Computed values

K2Be(C2O4)2 (Pnma) | r²SCAN | hole mass (along a) 8.5 m_e | hole mass (along b) 14 m_e | hole mass (along c) 48 m_e
Sr2Ga2Al (C2/m) | r²SCAN | nearest neighbours (Ga–Al) 2.71 Å | nearest neighbours (Sr–Ga) 3.23 Å
MgO$_6$Sr$_2$W (P2$_1$/c) | r²SCAN | electrons per atom (filled shells, W 5d) 3.1 | band centre from the valence band top (filled shells, W 5d) -4.14 eV | electrons per atom (filled shells, O 2p) 5.1 | band centre from the valence band top (filled shells, O 2p) -2.05 eV
AlNTiY$_2$ (P4/mmm) | r²SCAN | unscreened plasma energy of free electrons 2.11 eV | least unscreened plasma energy over polarisations 1.86 eV | lowest plasmon 13.90 eV | sunlight absorbed by an opaque piece 51 % | daylight through a 10 nm film 26 % | width of hyperbolic range 0.00 eV
AmO$_{12}$Re$_3$ (P6$_3$/m) | r²SCAN | mean Bader basin volume (Am) 16.3 Å³ | mean Bader basin volume (Re) 12.1 Å³ | mean Bader basin volume (O) 17.4 Å³
Pb2VOF6 (C2/c) | r2SCAN+U | electron density of states mass 5.5 m_e | effective density of conduction states at 300 K 3.3e+20 per cm³ | distance to the next conduction band of its spin 0.00 eV | distance to the conduction bottom of the other spin 0.73 eV | hole mass 19 m_e | hole density of states mass 7.8 m_e
ordered ZnTe$_{0.125}$Se$_{0.875}$ (F-43m) | HSE06 | calculated band gap with spin-orbit coupling 1.87 eV | density 5.23 g/cm³ | energy above competing phases 13 meV/atom
C$_{28}$H$_{46}$Li$_2$N$_4$ (P-1) | r2SCAN+rVV10 | field gradient Vzz (Li) 0.19 ×10²¹ V/m² | field gradient's asymmetry (Li) 0.35 | quadrupole coupling size (Li) 0.184 MHz | highest NQR line (Li) 0.094 MHz
Au$_5$La$_4$Ni$_2$ (P2/m) | r²SCAN | reflectance (450 nm) 49 % | reflectance (550 nm) 50 % | reflectance (633 nm) 51 % | reflectance (650 nm) 52 %
MgCu3Au4 (Pmma) | r²SCAN | mean Bader charge (Mg) 1.64 e | mean Bader charge (Cu) 0.29 e | mean Bader charge (Au) -0.63 e
OTa$_6$ (C2/m) | r²SCAN | density of states within about 0.2 eV of the Fermi level 0.490 states/eV per atom
FrO$_3$Pa (Pm-3m) | r2SCAN shifted to the HSE06 gap + spin-orbit coupling | onset of direct absorption at 10 per μm 4.94 eV | direct absorption at 589 nm 0.00 per μm | efficiency of an ideal solar cell 0.5 μm thick by direct absorption 0.0 %
karrooite (MgTi2O5) (Cmcm), interstitial O | r2SCAN with HSE06 band edges (remark: further charges may be stable) | transition level below conduction band (+3/+2) 4.06 eV | transition level above valence band (+2/+1) 0.85 eV | transition level below conduction band (+2/+1) 3.63 eV | transition level above valence band (+1/0) 1.13 eV | transition level below conduction band (+1/0) 3.36 eV
Ag$_2$Au$_8$Ge (P4/mmm) | r²SCAN | shear modulus 21.7 GPa | Young's modulus 61.5 GPa | Poisson ratio 0.42 | density 15.6 g/cm³ | hydrostatic bulk modulus 126 GPa | universal anisotropy index 0.94
AlFe$_2$Mo (Fm-3m), (111) slab, top layer a half-occupied layer of Fe, then Al and, on the other side, top layer a half-occupied layer of Fe, then Mo | r²SCAN | mean surface energy 2.70 J/m² | mean tensile surface stress averaged over directions 1.8 N/m
C$_2$Hf$_3$Si$_2$V (P3m1) | PET-OMat-S (machine-learned potential) | shear modulus (Hill average) 103.2 GPa | Young's modulus (Hill average) 256.2 GPa | elastic constant C11 271.6 GPa | elastic constant C12 98.45 GPa | elastic constant C13 113.0 GPa | elastic constant C33 298.6 GPa
Cl$_6$CsK$_2$Na$_3$ (C2/m) | r2SCAN+rVV10 | energy above hull 51 meV/atom | cohesive energy 3.33 eV/atom | density 2.49 g/cm³
BeSeO$_3$·H$_2$O (P2$_1$2$_1$2$_1$), Be-site Ga (Ga$_{\mathrm{Be}}$), growth conditions giving the lowest defect formation energy | r2SCAN with HSE06 band edges (remark: further charges may be stable) | formation energy with Fermi level at valence band top (charge +1) -1.55 eV | formation energy with Fermi level at valence band top (charge 0) 2.82 eV | formation energy with Fermi level at valence band top (charge -1) 6.42 eV
MnInCrS4 (Imma) | r²SCAN | mean Bader basin volume (Mn) 14.6 Å³ | mean Bader basin volume (In) 14.6 Å³ | mean Bader basin volume (Cr) 10.0 Å³ | mean Bader basin volume (S) 25.6 Å³
Co$_4$Ga$_5$Rh (P4/mmm), (110) slab, t$_{film}$ = 6.1 Å | HSE06 (remark: doubtful) | work function 4.42 eV
MoO$_8$P$_2$ (P2$_1$2$_1$2) | r2SCAN+rVV10 | volume 12.4 Å³/atom
I$_4$Na$_3$Tl (Cmmm) | r²SCAN | mean electron mass 0.50 m_e
Tb2CuGe4O12 (P-1) | HSE06 (remark: 4f levels left out) | calculated band gap 4.43 eV
BaO$_4$Ru (P2$_1$/c) | r²SCAN | percent change of axes for 1 percent of volume (a) 0.29 | percent change of axes for 1 percent of volume (b) 0.34 | percent change of axes for 1 percent of volume (c) 0.25